| Formula | Space group | Theory | Result |
|---|---|---|---|
| AlGa2MgBa | I-4m2, No. 119 | PET-MAD-S 1.6 (machine-learned potential) | unit-cell volume 238.5 Å³; number of formula units Z 2 |
| TaNbCo2P2 | Pmn21 | SOGGA11 | unit-cell volume 157.8 Å³; number of atoms in the cell 12 |
| Rh (rhodium) | - | DFT-LDA | unit-cell volume 53.16 Å³; number of atoms in the cell 4 |
| Al3Ru3Ta2 | Pmmm, No. 47 | PBE+rVV10L | unit-cell volume (8 atoms) 120.7 Å³ |
| Ti4MgSe8 | R-3m, No. 166 | r2SCAN meta-GGA | unit-cell volume (hexagonal axes, 39 atoms) 873.2 Å³ |
| Sc4In3Ga | I4/mmm | DFT (PBE) | unit-cell volume (16 atoms) 348.6 Å³; volume per atom 21.79 Å³ |
| Zn2Pd5Cr | Pbam, No. 55 | r2SCAN meta-GGA | unit-cell volume 232.0 Å³; number of formula units Z 2 |
| inverse perovskite InSc3N | - | DFT (PBE) | unit-cell volume (5 atoms) 89.30 Å³ |
| Hf3ZrS8 | I-42m | DFT (PBE) | unit-cell volume (24 atoms) 497.1 Å³; volume per atom 20.71 Å³ |
| hexagonal tungsten disilicide | P6_422, No. 181 | PET-OMAD-S (machine-learned potential) | unit-cell volume (Z = 3) 119.9 Å³ |
| SnPdMgY | F-43m, No. 216 | r2SCAN meta-GGA | unit-cell volume 328.6 Å³; number of atoms in the cell 16 |
| ZnSn2Se3 | I4/mmm | DFT-LDA | unit-cell volume (Z = 2) 280.6 Å³; volume per atom 23.38 Å³ |
| FePt4 | I4/m | r2SCAN meta-GGA | unit-cell volume (Z = 2) 148.4 Å³; volume per atom 14.84 Å³ |
| Na2InSb | I4/mmm | r2SCAN meta-GGA | unit-cell volume (8 atoms) 206.4 Å³ |
| IrRuHfSi2 | I-4m2, No. 119 | DFT (PBEsol) | unit-cell volume (Z = 2) 151.7 Å³ |
| Zn2Cd3S5 | R3m, No. 160 | DFT (PBE) | unit-cell volume (hexagonal axes) 709.7 Å³; number of formula units Z 3 |
| beta-indium(III) selenide | R-3m, No. 166 | DFT-LDA | unit-cell volume (hexagonal axes) 357.8 Å³; number of atoms in the cell 15; volume per atom 23.85 Å³ |
| CoRh3Fe2Ga2 | Fmmm | DFT (PBEsol) | unit-cell volume (Z = 4) 408.3 Å³ |
| OsRb2O5 | I4mm, No. 107 | DFT (PBE) | unit-cell volume (Z = 2) 351.2 Å³ |
| CuPt2W | P4/mmm, No. 123 | DFT-LDA | unit-cell volume 55.48 Å³; number of formula units Z 1 |
| YTi2N3 | I4/mmm | DFT-LDA | unit-cell volume (12 atoms) 129.3 Å³ |
| Mg4Sc5Ni | P4/mmm | r²SCAN+rVV10 | unit-cell volume (Z = 1) 216.9 Å³ |
| Y2CaO4 | Fd-3m, No. 227 | HSE06 hybrid DFT | unit-cell volume (56 atoms) 881.4 Å³ |
| SrY2S4 | I-42d | r2SCAN meta-GGA | unit-cell volume 621.3 Å³; number of formula units Z 4 |